- LiAgO in I4/mmm, tetragonal: SevenNet-0 (machine-learned potential) conventional cell volume (Z = 8) 333.7 Å³
- ordered KNa₀.₇₅Li₀.₂₅S₀.₅Se₀.₅ in Fmm2, orthorhombic: r2SCAN+SOC conventional cell volume 1262 Å³, number of atoms in the cell 48, volume per atom 26.30 Å³
- Mg₂CdS₂Te in Cmc2₁, orthorhombic: GGA-PBEsol conventional cell volume (24 atoms) 627.5 Å³
- Fe3Co3O8 in R-3m: PBE+U conventional cell volume (hexagonal axes, Z = 3) 448.1 Å³